Ni₄ZnO₅ in Immm
functional: r²SCAN+U
vibrational entropy S_vib at T = 50 K: 6 J/(mol K)
vibrational entropy S_vib at T = 100 K: 36 J/(mol K)
vibrational entropy S_vib at T = 200 K: 120 J/(mol K)
vibrational entropy S_vib at T = 298 K: 194 J/(mol K)
vibrational entropy S_vib at T = 600 K: 350 J/(mol K)
vibrational entropy S_vib at T = 1000 K: 473 J/(mol K)

Mo₃NbHf₂ in R-3m
functional: PBEsol+DMFT
electronic specific heat coefficient: 9.186 mJ/(mol K²)

Ru₄NbTi₃ in Pmmm
functional: DFT-r2SCAN
energy above the convex hull: 14 meV/atom
atomization energy per atom: 6.40 eV/atom
Fermi-level density of states: 0.32 per eV per atom
band-structure Sommerfeld coefficient γ_band: 6.08 mJ/(mol K²)
crystal density: 9.01 g cm⁻³

PbRb₂Cl₆ in Fm-3m
functional: r²SCAN+rVV10
vibrational entropy S_vib at T = 50 K: 83.7 J/(mol K)
vibrational entropy S_vib at T = 100 K: 181.8 J/(mol K)
vibrational entropy S_vib at T = 200 K: 313.2 J/(mol K)
vibrational entropy S_vib at T = 298 K: 397.8 J/(mol K)
vibrational entropy S_vib at T = 600 K: 550.8 J/(mol K)
vibrational entropy S_vib at T = 1000 K: 665.1 J/(mol K)

SnTiTe₄ in Cmc2₁
functional: PBEsol+DMFT
electronic specific heat coefficient: 0.876 mJ/(mol K²)

CuFeHf2O6 in P21/c
functional: PET-OMat, harmonic, at constant volume, on a structure that the potential relaxed and DFT didn't
constant-volume heat capacity CV at 298 K (MLIP, harmonic approximation): 195 J/(mol K)

filled skutterudite Os₄NdSb₁₂
functional: DFT-r2SCAN
remark: 4f levels left out
energy above the convex hull: 0.0 meV/atom
Fermi-level density of states: 0.59 per eV per atom
band-structure Sommerfeld coefficient γ_band: 23.5 mJ/(mol K²)
crystal density: 9.58 g cm⁻³
formation enthalpy with spin-orbit coupling: -0.221 eV/atom
experimental value: Sommerfeld coefficient 520 mJ/(mol K²) (filled skutterudite, approximate, paramagnetic state)

L12 Pt₃Hf in Pm-3m
functional: DFT-r2SCAN
energy above the convex hull: 0.0 meV/atom
atomization energy per atom: 7.00 eV/atom
Fermi-level density of states: 0.05 per eV per atom
band-structure Sommerfeld coefficient γ_band: 0.44 mJ/(mol K²)
crystal density: 19.72 g cm⁻³
formation enthalpy with spin-orbit coupling: -1.120 eV/atom
experimental value: Pt3Hf (P63/mmc): formation enthalpy -513 kJ/mol (298 K)